DFT results

Within PET-OMAD-S (machine-learned potential), AlGa4P3As2 (Imm2) is found to have a bulk modulus B0 of 73 GPa.
Within r2SCAN+rVV10, ordered GeSe0.25S0.75 (P-1) is found to have a C11 of 88.5 GPa, a C12 of 13.4 GPa, a C13 of 10.7 GPa, a C22 of 99.8 GPa, a C23 of 11.8 GPa and a C33 of 48.0 GPa.
La7RuCl12 (R-3) was studied in DFT-HSE06, where its size of the largest magnetic moment inside any ruthenium atomic sphere equals 0.26 μ_B and its size of the largest magnetic moment inside any lanthanum atomic sphere equals 0.10 μ_B.
Within r2SCAN+rVV10, a nickel substitutional on cobalt (Ni_Co) (next to 6 Co, 2 Ge and 3 Si) in Co7Ge3Si (P3m1) (site fraction 1/21) (remark: doubtful: the cells may differ in a second way, such as a distortion that only some of them made, so their differences needn't come from the stated change) is found to have a DOS near EF (about ±0.4 eV) of 0.687 states/eV per atom and an electron spin polarization in an energy window around EF of -35.03 %.
ScMgPt2 (Cmmm) was studied in DFT-r2SCAN, where its ε2 at 0.5 eV excluding the intraband (Drude) term equals 59, its ε2 at 0.75 eV excluding the intraband (Drude) term equals 64, its ε2 at 1 eV excluding the intraband (Drude) term equals 30, its ε2 at 1.25 eV excluding the intraband (Drude) term equals 18, its ε2 at 1.5 eV excluding the intraband (Drude) term equals 17 and its ε2 at 2 eV excluding the intraband (Drude) term equals 11.
Within r2SCAN+rVV10, TaMgLiO3 (Imm2) is found to have a modulus of elasticity in shear of 125 GPa and an elastic modulus (E) of 307 GPa.
Be4ZnSe5 (P21) was studied in DD-r2SCANH with spin-orbit coupling, where its computed bandgap equals 4.42 eV.
Within r2SCAN+rVV10, Fm-3m Ag(110) on R-3c AlF3(11-20), fit 2 (remark: this method failed a lab check: work of separation) is found to have a work of separation (WoS) of 0.296 J/m².
Within DFT-r2SCAN, GaTiCo2(111) surface (Fm-3m) (outermost layer a half layer of Ti, subsurface Co) is found to have an out-of-plane displacement of outer titanium atoms (positive away from the slab centre) of -0.17 Å.
ThP(100) on tetragonal HfO2(001) was studied in r2SCAN+rVV10 with HSE06 band edges (remark: this method failed a lab check: a barrier's change between two metals on one substrate), where its n-SBH equals 1.35 eV and its p-SBH equals 4.95 eV.
Within r2SCAN with spin–orbit coupling, CaBr2·H2O (Pnma) is found to have a r2SCAN Eg w/ SOC of 4.91 eV.
Within DFT-r2SCAN, GaRu2V2 (Cmcm) is found to have a mean Bader effective charge QB of V of 0.92 e, a mean Bader effective charge QB of Ru of -0.97 e and a mean Bader effective charge QB of Ga of 0.12 e.
Within DFT-r2SCAN, Sn4AgPt3(10-13) surface (P-3m1) is found to have a vacuum work function of 4.56 eV.
FeMg2BaH8 (P-3m1) was studied in DFT-r2SCAN, where its root-mean-square displacement of Ba along one axis at 298 K equals 0.090 Å, its root-mean-square displacement of Mg along one axis at 298 K equals 0.093 Å, its root-mean-square displacement of Fe along one axis at 298 K equals 0.072 Å and its root-mean-square displacement of H along one axis at 298 K equals 0.158 Å.
HfNa2SO6 (R-3) was studied in HISS+SOC, where its effective mass of electrons equals 0.52 m_0.
Within MS2, α-P4S3 is found to have a ΔEf of -0.15 eV per atom. Experiment gives it a formation enthalpy of -37 kcal/mol, or -0.229 eV/atom (298 K).